Computed values

Task: estimate the r2SCAN+rVV10 result for β-FeSe in P4/nmm.
Answer: unit cell volume 84.04 Å³ and number of formula units Z 2

Q: What does r2SCAN meta-GGA give for GdNi4In intermetallic in F-43m?
A: The volume of the unit cell (Z = 4) is 344.6 Å³.

Task: estimate the r2SCAN meta-GGA result for CoAl intermetallic in P213.
Answer: conventional cell volume (Z = 4) 95.17 Å³ and volume per atom 11.90 Å³

Task: estimate the r2SCAN meta-GGA result for TiIrPt2 intermetallic in P4/mmm.
Answer: conventional cell volume (Z = 1) 58.92 Å³

Q: What does r2SCAN+rVV10 give for C22H36N2O8S2 in P-1?
A: The cell volume (Z = 1) is 604.1 Å³.

Q: What does rVV10 give for AsSeCl in P3m1?
A: The cell volume (3 atoms) is 73.95 Å³.

Q: What does DFT (PBEsol) give for ordered Hf0.5Ti0.5GeSi in F222?
A: The unit cell volume is 375.3 Å³, the number of atoms in the cell is 24 and the volume per atom is 15.64 Å³.

Task: estimate the DFT (PBE) result for MoFeB8 (molybdenum iron boride) in C2/m.
Answer: cell volume V 159.3 Å³ and number of atoms in the cell 20

Task: estimate the r2SCAN+D4 result for InGaZnO4 (indium gallium zinc oxide) in Imma.
Answer: unit cell volume 319.6 Å³, number of atoms in the cell 28 and volume per atom 11.41 Å³

Task: estimate the HISS+SOC result for NaAlHf2O6 in R3.
Answer: unit cell volume (hexagonal axes, 30 atoms) 341.1 Å³

Task: estimate the DFT-LDA result for cubic Laves phase CaIr2.
Answer: unit cell volume 409.8 Å³ and number of formula units Z 8

Q: What does r2SCAN meta-GGA give for Ga3AlAs3Sb in R3m?
A: The volume of the unit cell (hexagonal axes) is 583.0 Å³ and the number of formula units Z is 3.

Q: What does PET-OMat-S (machine-learned potential) give for TaNbMo in P3m1?
A: The cell volume (Z = 1) is 52.10 Å³.

Task: estimate the r2SCAN+D3(BJ) result for TiNb2Ru3 in P-3m1.
Answer: volume of the conventional unit cell 90.76 Å³ and number of formula units Z 1

Task: estimate the HSE06 hybrid DFT result for LuBiSi2O7 in C2.
Answer: unit cell volume (22 atoms) 291.1 Å³

Task: estimate the r2SCAN+D4 result for HgNO2 in P21/c.
Answer: unit-cell volume 265.8 Å³ and number of atoms in the cell 16

Task: estimate the vdW-DF3-opt2 result for rutile-type ZnF2.
Answer: cell volume V (6 atoms) 70.68 Å³

Q: What does SevenNet-l3i5 (machine-learned potential) give for LiBi intermetallic in Pm-3m?
A: The conventional cell volume is 46.81 Å³, the number of atoms in the cell is 2 and the volume per atom is 23.40 Å³.

Task: estimate the r2SCAN+rVV10 result for LaCN2 in R-3m.
Answer: unit cell volume (hexagonal axes) 195.1 Å³, number of atoms in the cell 12 and volume per atom 16.26 Å³

Q: What does HSE06 hybrid DFT give for LiCaN (lithium calcium nitride) in Pnma?
A: The unit-cell volume is 169.0 Å³ and the number of atoms in the cell is 12.

Q: What does r2SCAN meta-GGA give for Zr6TiN6H2 in R-3m?
A: The cell volume V (hexagonal axes) is 499.1 Å³ and the number of formula units Z is 3.

Q: What does r2SCAN+U give for ErNi2ScO5 (erbium nickel scandium oxide) in P21/c?
A: The cell volume V (72 atoms) is 766.8 Å³.

Task: estimate the LAK result for cubic Rb2TeI6.
Answer: unit cell volume 1652 Å³ and number of formula units Z 4

Task: estimate the HSE06 hybrid DFT result for K4HgSb2 (potassium mercury antimonide) in R-3m.
Answer: unit cell volume (hexagonal axes) 948.4 Å³ and number of formula units Z 3